DFT results

compound; symmetry; method; result
ZrMnF6; C2/m; r2SCAN+U+rVV10; site moments (Mn) 4.22 μB
In2MgBa8; Immm; r²SCAN; "site moments (Mg) 0.12 μB; site moments (In) -0.13 μB"
Cs4(O2)F3; C2/c; r2SCAN+rVV10; site moments (O) 0.31 μB
Ag2CoV2S6; C2/m; r²SCAN; "site moments (Co) 0.20 μB; site moments (V) 1.35 μB"
K3Gd(BO3)2; Pnnm; r²SCAN; site moments (Gd) 6.85 μB
SnCo2Fe4Si; P-4m2; r²SCAN; "site moments (Co) 1.37 μB; site moments (Sn) -0.05 μB; site moments (Si) -0.06 μB"
EuNa3F7; Cm; r²SCAN; site moments (Eu) 5.47 μB
BaCaCoF6; P-31c; r2SCAN+U; site moments (Co) 2.65 μB
Sc4Ge2Sb; I-42d; r²SCAN; "site moments (Sc) 0.16 μB; site moments (Ge) -0.04 μB"
Ni10LaBa; Pmmm; r²SCAN; "site moments (Ba) -0.06 μB; site moments (La) -0.09 μB"
SnTiMn2O6; R3; r2SCAN+U; site moments (Ti) 0.03 μB
BaLa5Sn3; P63/mcm; r²SCAN; "site moments (Ba) 0.13 μB; site moments (Sn) -0.07 μB"